PBEsol gives KNaLa$_{4}$Ge$_{2}$Te$_{3}$ (P3m1, trigonal) a net spin moment of 0.0 μ_B/atom. r²SCAN gives DyMn2SiC (Cmcm) (remark: 4f moments left out) a net spin moment of 0.0 μ_B/atom. r2SCAN+U predicts that Cs$_{2}$NiU$_{3}$O$_{12}$ (R$\bar{3}$m, rhombohedral) has a net spin moment of 0.0 μ_B/atom. r2SCAN+U predicts that BiMnO$_{4}$ (I4$_{1}$/amd, tetragonal) has a net spin moment of 0.3 μ_B/atom. HSE06 predicts that MgVO$_{2}$ (R$\bar{3}$m, rhombohedral) has a net spin moment of 0.0 μ_B/atom. r²SCAN predicts that Sr3LaScN4 (P1) has a net spin moment of 0.0 μ_B/atom. r2SCAN+U predicts that Sr$_{2}$CeYCu$_{2}$RuO$_{10}$ (I4mm, tetragonal) has a net spin moment of 0.0 μ_B/atom. mBEEF predicts that UGeSe (I4/mmm, tetragonal) ([001] axis strained by +1.5%, remaining dimensions unchanged) has a net spin moment of 0.7 μ_B/atom. r2SCAN+rVV10 gives C$_{12}$H$_{10}$CuN$_{2}$O$_{8}$ (P$\bar{1}$, triclinic) a net spin moment of 0.0 μ_B/atom. HSE06 predicts that MnFe$_{2}$Ga$_{3}$ (Cmmm, orthorhombic) has a net spin moment of 0.0 μ_B/atom. r²SCAN gives CeCu2Zn3 (#191) a net spin moment of 0.0 μ_B/atom. r2SCAN+U gives Ba$_{3}$LaMn$_{2}$O$_{8}$ (Amm2, orthorhombic) a net spin moment of 0.5 μ_B/atom. r²SCAN gives Rb$_{3}$La$_{3}$NpO$_{8}$ (R$\bar{3}$m, rhombohedral) a net spin moment of 0.2 μ_B/atom. r²SCAN gives BaLa (P4/nmm, tetragonal) a net spin moment of 0.1 μ_B/atom. LDA+SOC predicts that NpAl$_{3}$ (Pm$\bar{3}$m, cubic) (uniaxial strain ε = +1.5% along [110]) (remark: not the ground state) has a net spin moment of 0.8 μ_B/atom. r2SCAN+rVV10 predicts that CuCdAlTe$_{3}$ (Cm, monoclinic) has a net spin moment of 0.0 μ_B/atom. r²SCAN gives Co$_{2}$NiCu (R3m, rhombohedral) a net spin moment of 0.0 μ_B/atom. revTPSS predicts that TiCrIn$_{5}$ (Cmmm, orthorhombic) has a net spin moment of 0.0 μ_B/atom. r2SCAN+U predicts that FeVSbO6 (P42nm) has a net spin moment of 0.0 μ_B/atom. optB86b-vdW predicts that KBiTe (P$\bar{3}$m1, trigonal) has a net spin moment of 0.0 μ_B/atom. r²SCAN predicts that CoNi$_{3}$ (I4/mmm, tetragonal) has a net spin moment of 1.0 μ_B/atom. As measured, Co0.25Ni0.75 (alloy, fcc, Fm-3m) has a saturation moment per atom of 0.876 μB (298 K). r²SCAN gives KCuScF6 (C2) a net spin moment of 0.1 μ_B/atom. r2SCAN+U+rVV10 predicts that NaCuCo$_{2}$Cl$_{6}$ (C2/c, monoclinic) has a net spin moment of 0.0 μ_B/atom. r2SCAN+rVV10 gives TlPbNpBr$_{6}$ (Cc, monoclinic) a net spin moment of 0.0 μ_B/atom.